According to the study of adsorption in HSE06 (starting from r2SCAN's structures), a (100) slab of AgO$_{7}$ScV$_{2}$ (P2$_{1}$/c, no. 14) (slab: large) has an OH adsorption energy (HSE06) of 1.92 eV.